Simulation summary

Cd3ZnSTe3 (Amm2, #38) by PET-OMat-S+D3(BJ) (machine-learned potential) → cell volume V 487.9 Å³, number of atoms in the cell 16
indium(II) telluride (InTe) (Immm, #71) by GGA-PBEsol → cell volume V 231.3 Å³, number of formula units Z 4
Cs2SiCl4Br2 (I4/mmm, #139) by GGA-PBEsol → cell volume V (18 atoms) 548.6 Å³
Hg2Zn4S3Te3 (P3m1, #156) by GGA-PBEsol → cell volume V (Z = 1) 305.3 Å³